Computed values

crystal; space group; theory; result
Ru2VSi; Fm-3m; revTPSS; conventional cell volume (16 atoms) 203.2 Å³
Li2TcGaH6; Cm, No. 8; r2SCAN; volume of the conventional unit cell (Z = 2) 213.4 Å³
ZrTiTe4; P2/m, No. 10; vdW-DF3-opt2; "unit cell volume 167.5 Å³; number of atoms in the cell 6"
half-Heusler ScNiBi; F-43m; r2SCAN+rVV10; volume of the unit cell (12 atoms) 236.5 Å³